Computed values

We ran SevenNet-l3i5 (machine-learned potential) on B1 rubidium iodide and found that its unit-cell volume (Z = 4) is 421.1 Å³. We ran LDA on AgAlTe2 in I-42d and found that its unit-cell volume (Z = 4) is 466.1 Å³ and its volume per atom is 29.13 Å³. We ran r2SCAN on AlLa7 in Fm-3m and found that its unit-cell volume is 1060 Å³, its number of atoms in the cell is 32 and its volume per atom is 33.14 Å³. We ran r2SCAN on Ag5LaS4 in C2/m and found that its unit-cell volume is 443.9 Å³ and its number of formula units Z is 2. We ran r2SCAN+rVV10 on IrGd2O5 in P4/ncc and found that its unit-cell volume is 407.0 Å³, its number of atoms in the cell is 32 and its volume per atom is 12.72 Å³. When AuCs3Ge4 in Pmmn is calculated with PET-OMAD-S (machine-learned potential), the unit-cell volume is 560.7 Å³ and the number of formula units Z is 2. When TaAu3Se4 in P-43m is calculated with r2SCAN (remark: doubtful: two programs disagree under PBEsol), the unit-cell volume is 224.6 Å³ and the number of formula units Z is 1. We ran PBE on bixbyite yttrium oxide and found that its unit-cell volume (Z = 16) is 1211 Å³. We ran PET-MAD-S 1.6 (machine-learned potential) on TaLaBa2O6 in C2/m and found that its unit-cell volume is 323.1 Å³, its number of formula units Z is 2 and its volume per atom is 16.16 Å³. When K2NiF4-type barium orthostannate is calculated with rigid-ion Morse (force field), the unit-cell volume (14 atoms) is 229.1 Å³. When SmPtGeBr7 in P-1 is calculated with r2SCAN+rVV10, the unit-cell volume (20 atoms) is 639.8 Å³. We ran AM05 on LiAgLuBiTe4 in P2/m and found that its unit-cell volume (Z = 1) is 223.4 Å³.